Simulation summary

1. Cs3TiCl6 (space group C2/c): r2SCAN+U+rVV10 mean atoms-in-molecules (AIM) basin volume for Cs 37.4 Å3, mean atoms-in-molecules (AIM) basin volume for Ti 9.6 Å3, mean atoms-in-molecules (AIM) basin volume for Cl 32.6 Å3
2. tetragonal PdSrGe₃ (space group I4mm): r2SCAN mean atoms-in-molecules (AIM) basin volume for Sr 18.7 Å3, mean atoms-in-molecules (AIM) basin volume for Pd 21.9 Å3, mean atoms-in-molecules (AIM) basin volume for Ge 20.9 Å3
3. Cs3TlCe2Te6 (space group C2/m): r2SCAN+rVV10 mean atoms-in-molecules (AIM) basin volume for Cs 41.1 Å3, mean atoms-in-molecules (AIM) basin volume for Tl 32.3 Å3, mean atoms-in-molecules (AIM) basin volume for Ce 21.9 Å3, mean atoms-in-molecules (AIM) basin volume for Te 49.9 Å3
4. orthorhombic K₄ICl₃ (space group Cmmm): r2SCAN+rVV10 mean atoms-in-molecules (AIM) basin volume for K 21.9 Å3, mean atoms-in-molecules (AIM) basin volume for I 56.2 Å3, mean atoms-in-molecules (AIM) basin volume for Cl 41.1 Å3
5. KFe(CO)3(CN)3 (space group R-3): r2SCAN+rVV10 mean atoms-in-molecules (AIM) basin volume for K 20.4 Å3, mean atoms-in-molecules (AIM) basin volume for Fe 7.9 Å3, mean atoms-in-molecules (AIM) basin volume for C 10.3 Å3, mean atoms-in-molecules (AIM) basin volume for O 20.5 Å3, mean atoms-in-molecules (AIM) basin volume for N 24.0 Å3
6. V4CuGaC2 (space group P-6m2): r2SCAN mean atoms-in-molecules (AIM) basin volume for V 9.4 Å3, mean atoms-in-molecules (AIM) basin volume for Cu 16.3 Å3, mean atoms-in-molecules (AIM) basin volume for Ga 17.6 Å3, mean atoms-in-molecules (AIM) basin volume for C 10.3 Å3
7. monoclinic BaP₃ (space group C2/m): r2SCAN mean atoms-in-molecules (AIM) basin volume for Ba 26.7 Å3, mean atoms-in-molecules (AIM) basin volume for P 24.0 Å3
8. orthorhombic Ir₂NiLa₂ (space group Immm): r2SCAN mean atoms-in-molecules (AIM) basin volume for La 20.9 Å3, mean atoms-in-molecules (AIM) basin volume for Ni 16.1 Å3, mean atoms-in-molecules (AIM) basin volume for Ir 23.6 Å3
9. monoclinic Cr₃Sr₅O₁₂F (space group P2₁): r2SCAN+U mean atoms-in-molecules (AIM) basin volume for Sr 16.9 Å3, mean atoms-in-molecules (AIM) basin volume for Cr 7.6 Å3, mean atoms-in-molecules (AIM) basin volume for O 16.0 Å3, mean atoms-in-molecules (AIM) basin volume for F 19.2 Å3
10. tetragonal SnNi₁₂Mn₃ (space group P4/mmm): r2SCAN mean atoms-in-molecules (AIM) basin volume for Mn 10.1 Å3, mean atoms-in-molecules (AIM) basin volume for Ni 11.7 Å3, mean atoms-in-molecules (AIM) basin volume for Sn 14.5 Å3
11. trigonal Gd₂SiI₂ (space group P3̄m1): r2SCAN+rVV10 mean atoms-in-molecules (AIM) basin volume for Gd 18.9 Å3, mean atoms-in-molecules (AIM) basin volume for Si 34.5 Å3, mean atoms-in-molecules (AIM) basin volume for I 46.5 Å3
12. tetragonal Bi₂Pd₉Cr (space group P4/mmm): r2SCAN mean atoms-in-molecules (AIM) basin volume for Cr 11.2 Å3, mean atoms-in-molecules (AIM) basin volume for Pd 16.5 Å3, mean atoms-in-molecules (AIM) basin volume for Bi 18.5 Å3